Computed values

Q: What does PBEsol give for the (101) surface of UCuSb2 (space group P4/nmm) (3.9 Å film)?
A: The calculated Eg is 0.00 eV.

Task: estimate the r2SCAN result for PtAuIn (space group Pmc21).
Answer: ρλ along the worst axis 23.9 ×10⁻¹⁶ Ω m²

Task: estimate the LDA result for BaMg2AuAg (space group I4mm).
Answer: average DOS within approximately ±0.2 eV of the Fermi level 0.499 states/eV per atom

Q: What does r²SCAN+rVV10 give for C4H18B2P2 (space group P2_1/c, no. 14)?
A: The hole effective mass along b is 2.6 m_e, the hole mass 13° off [10−1] is 7.8 m_e and the hole mass 24° off [101] is 20 m_e.